Task: estimate the r²SCAN + spin-orbit coupling result for holes in stannite CuZn2GaSe4 in I-42m (remark: The undoped crystal's own electrons and holes change the coefficient by 10 μV/K or more up to 10¹⁸ per cm³ at 900 K, and the second set's often at heavier doping and lower temperature too. Those values hang on the gap, and on giving electrons and holes the same relaxation time. r2SCAN usually makes a gap too narrow. HSE06 gives these bands a gap of 1.73 eV).
Answer: Seebeck coefficient at 300 K and a carrier concentration of 1e+18 cm⁻³ 508 uV/K, Seebeck coefficient at 300 K and a carrier concentration of 1e+19 cm⁻³ 319 uV/K, Seebeck coefficient at 300 K and a carrier concentration of 1e+20 cm⁻³ 165 uV/K and Seebeck coefficient at 300 K and a carrier concentration of 1e+21 cm⁻³ 74 uV/K

Task: estimate the HSE06 + spin-orbit coupling result for electrons in SrNb8O14 in Pbam.
Answer: Seebeck coefficient at 300 K and a carrier concentration of 1e+18 cm⁻³ -534 uV/K, Seebeck coefficient at 300 K and a carrier concentration of 1e+19 cm⁻³ -337 uV/K, Seebeck coefficient at 300 K and a carrier concentration of 1e+20 cm⁻³ -152 uV/K and Seebeck coefficient at 300 K and a carrier concentration of 1e+21 cm⁻³ -37 uV/K

Task: estimate the HSE06 + spin-orbit coupling result for electron transport in magnesium cadmium sulfide (MgCd₄S₅) in I4̄, No. 82.
Answer: Seebeck coefficient at 300 K and a carrier concentration of 1e+18 cm⁻³ -290 uV/K, Seebeck coefficient at 300 K and a carrier concentration of 1e+19 cm⁻³ -118 uV/K and Seebeck coefficient at 300 K and a carrier concentration of 1e+20 cm⁻³ -31 uV/K

Q: What does HSE06 + spin-orbit coupling give for holes in Li4SnS4 in Pnma?
A: The Seebeck coefficient at 300 K and a carrier concentration of 1e+18 cm⁻³ is 522 uV/K, the Seebeck coefficient at 300 K and a carrier concentration of 1e+19 cm⁻³ is 327 uV/K, the Seebeck coefficient at 300 K and a carrier concentration of 1e+20 cm⁻³ is 159 uV/K and the Seebeck coefficient at 300 K and a carrier concentration of 1e+21 cm⁻³ is 68 uV/K.

Task: estimate the r²SCAN + spin-orbit coupling result for p-type conduction in thulium rhodium carbide (TmRh₃C) in Pm3̄m, No. 221 (remark: The undoped crystal's own electrons and holes change the coefficient by 10 μV/K or more up to 10²⁰ per cm³ at 300 K, up to 10²¹ at 600 K and up to 10²¹ at 900 K, and the second set's often at heavier doping and lower temperature too. Those values, of which some even have their sign reversed, hang on the overlap, and on giving electrons and holes the same relaxation time. r2SCAN can close a real gap. In the DFT code and without spin-orbit coupling, HSE06 gives these bands no gap).
Answer: Seebeck coefficient at 300 K and a carrier concentration of 1e+18 cm⁻³ -11 uV/K, Seebeck coefficient at 300 K and a carrier concentration of 1e+19 cm⁻³ -11 uV/K, Seebeck coefficient at 300 K and a carrier concentration of 1e+20 cm⁻³ -9 uV/K and Seebeck coefficient at 300 K and a carrier concentration of 1e+21 cm⁻³ 38 uV/K

Task: estimate the r²SCAN + spin-orbit coupling result for p-type conduction in tin oxide (Sn₅O₆) in P2₁/c, No. 14.
Answer: Seebeck coefficient at 300 K and a carrier concentration of 1e+18 cm⁻³ 579 uV/K, Seebeck coefficient at 300 K and a carrier concentration of 1e+19 cm⁻³ 382 uV/K, Seebeck coefficient at 300 K and a carrier concentration of 1e+20 cm⁻³ 201 uV/K and Seebeck coefficient at 300 K and a carrier concentration of 1e+21 cm⁻³ 60 uV/K

Q: What does r²SCAN + spin-orbit coupling give for electron transport in magnesium gallium titanium oxide (MgGa₂TiO₆) in R3, No. 146?
A: The Seebeck coefficient at 300 K and a carrier concentration of 1e+18 cm⁻³ is -790 uV/K, the Seebeck coefficient at 300 K and a carrier concentration of 1e+19 cm⁻³ is -592 uV/K, the Seebeck coefficient at 300 K and a carrier concentration of 1e+20 cm⁻³ is -394 uV/K and the Seebeck coefficient at 300 K and a carrier concentration of 1e+21 cm⁻³ is -201 uV/K.

Task: estimate the r²SCAN + spin-orbit coupling result for electron transport in silver mercury aluminum sulfide (AgHg₂AlS₄) in I4̄2m, No. 121 (remark: The undoped crystal's own electrons and holes change the coefficient by 10 μV/K or more up to 10¹⁸ per cm³ at 900 K, and the second set's often at heavier doping and lower temperature too. Those values hang on the gap, and on giving electrons and holes the same relaxation time. r2SCAN usually makes a gap too narrow. HSE06 gives these bands a gap of 1.55 eV).
Answer: Seebeck coefficient at 300 K and a carrier concentration of 1e+18 cm⁻³ -248 uV/K, Seebeck coefficient at 300 K and a carrier concentration of 1e+19 cm⁻³ -92 uV/K and Seebeck coefficient at 300 K and a carrier concentration of 1e+20 cm⁻³ -27 uV/K

Task: estimate the r²SCAN + spin-orbit coupling result for p-type conduction in gallium aluminum nitride (GaAlN₂) in Pmc2₁, No. 26.
Answer: Seebeck coefficient at 300 K and a carrier concentration of 1e+18 cm⁻³ 640 uV/K, Seebeck coefficient at 300 K and a carrier concentration of 1e+19 cm⁻³ 442 uV/K, Seebeck coefficient at 300 K and a carrier concentration of 1e+20 cm⁻³ 253 uV/K and Seebeck coefficient at 300 K and a carrier concentration of 1e+21 cm⁻³ 104 uV/K